According to PBE, manganese aluminate spinel has a unit-cell volume (56 atoms) of 565.0 Å³.